Simulation summary

1. Ba6BiAl(BO3)6 (space group R-3): r2SCAN+rVV10 conventional cell volume (hexagonal axes, 96 atoms) 1308 Å³
2. CdIrLi2 (space group I4/mmm): DFT (PBEsol) cell volume (8 atoms) 116.2 Å³
3. CdMgSSe (space group P3m1): DFT (PBE) volume of the unit cell 105.0 Å³, number of formula units Z 1
4. Li₂CdSiSe₄ (space group I4̄, tetragonal): DFT (PBEsol) conventional cell volume (16 atoms) 383.6 Å³
5. CsSnH₂Br (space group Cm, monoclinic): PBEsol+D3 volume of the unit cell (Z = 2) 266.5 Å³
6. Ac3AgS2 (space group Cmcm): r2SCAN+rVV10 unit cell volume 707.8 Å³, number of atoms in the cell 24
7. Ba-Sr-Mg-Ca compound Ba₆SrMg₂Ca₃ (space group Imm2, orthorhombic): PET-OMAD-S (machine-learned potential) unit cell volume (24 atoms) 1062 Å³
8. GeSi3 (space group Fmm2): PET-OMAD-S (machine-learned potential) unit cell volume 348.2 Å³, number of formula units Z 4
9. orthorhombic AIS: DFT (PBEsol) cell volume V 381.8 Å³, number of formula units Z 4, volume per atom 23.86 Å³
10. CsH₂N (space group Cm, monoclinic): PET-OMAD-S (machine-learned potential) volume of the conventional unit cell (8 atoms) 146.5 Å³
11. Mg2NbIn (space group P4/mmm): hybrid DFT (HSE06) volume of the unit cell (Z = 1) 78.00 Å³
12. LiAu (lithium auride) (space group I4₁/amd, tetragonal): PET-OMat-S (machine-learned potential) volume of the unit cell (8 atoms) 131.9 Å³
13. cerium cobalt phosphide Ce₃Co₈P₆ (space group Amm2, orthorhombic): DFT (r2SCAN) unit cell volume 473.3 Å³, number of formula units Z 2, volume per atom 13.92 Å³
14. PdSe (palladium(II) selenide) (space group P4₂/m, tetragonal): SevenNet-l3i5 (machine-learned potential) unit cell volume (16 atoms) 329.8 Å³
15. Sr3HfZrO7 (space group I4mm): DFT (PBE) volume of the conventional unit cell (Z = 2) 364.1 Å³, volume per atom 15.17 Å³
16. Cs2ScRe(CN)6 (space group Fm-3m): DFT (r2SCAN) unit cell volume (Z = 4) 1245 Å³
17. Zr4InSiC2 (space group P-6m2): DFT (r2SCAN) unit-cell volume 138.6 Å³, number of formula units Z 1
18. Tl₃PoF (space group Pm3̄m, cubic): hybrid DFT (HSE06) cell volume V 152.6 Å³, number of formula units Z 1
19. ZrVCN (space group P4/mmm, tetragonal): DFT (r2SCAN) (remark: doubtful) unit cell volume 43.83 Å³, number of formula units Z 1
20. Ti2CrIr (space group P4/mmm): MACE-MPA-0 (machine-learned potential) unit cell volume 57.17 Å³, number of formula units Z 1
21. calcium palladium indium germanide Ca₃Pd₂In₃Ge (space group P6̄2m, hexagonal): SevenNet-0 (machine-learned potential) cell volume V 214.3 Å³, number of formula units Z 1
22. zinc tin phosphide ZnSnP₁₄ (space group Pnma, orthorhombic): hybrid DFT (HSE06) unit cell volume (Z = 4) 1363 Å³
23. GaGeAsSe (space group P3m1, trigonal): r2SCAN+rVV10 cell volume V 97.76 Å³, number of atoms in the cell 4
24. sodium silver selenide NaAgSe (space group P4/nmm, tetragonal): PBE+D3(BJ) cell volume V (6 atoms) 125.2 Å³
25. Na-Ca-Mg-Pd compound Na₄CaMgPd₄ (space group Cmmm, orthorhombic): DFT (r2SCAN) volume of the conventional unit cell 432.8 Å³, number of formula units Z 2
26. Ru-Ti-Al compound RuTi₃Al₄ (space group P4/mmm, tetragonal): DFT (PBEsol) unit cell volume (8 atoms) 121.1 Å³, volume per atom 15.14 Å³
27. Nb-Rh-Pt compound Nb₆RhPt (space group P4/mmm, tetragonal): DFT (r2SCAN) cell volume 137.2 Å³, number of formula units Z 1
28. ZrTaTi6Si8 (space group Pmm2): MACE-MPA-0 (machine-learned potential) volume of the unit cell 243.3 Å³, number of atoms in the cell 16
29. magnesium iron fluoride MgFeF₆ (space group R3̄, rhombohedral): DFT (PBEsol) (remark: doubtful: two programs disagree under PBEsol) unit cell volume (hexagonal axes, 24 atoms) 304.8 Å³, volume per atom 12.70 Å³
30. Mg₃GeN (space group Pm3̄m, cubic): TM conventional cell volume 75.24 Å³, number of atoms in the cell 5
31. AcCd2 (space group P6/mmm): DFT (r2SCAN) unit-cell volume (3 atoms) 89.76 Å³
32. Mg-Hf-Zn compound MgHf₄Zn₅ (space group P4/mmm, tetragonal): DFT (r2SCAN) conventional cell volume 175.8 Å³, number of formula units Z 1